Simulation summary

* intermetallic ZnAl₁₂ [R-3, No. 148]: r2SCAN meta-GGA cell volume (hexagonal axes) 617.4 Å³, number of formula units Z 3
* Sc₂S₃ (scandium(III) sulfide) [C2/m, No. 12]: HSE06 hybrid DFT cell volume (20 atoms) 426.3 Å³, volume per atom 21.32 Å³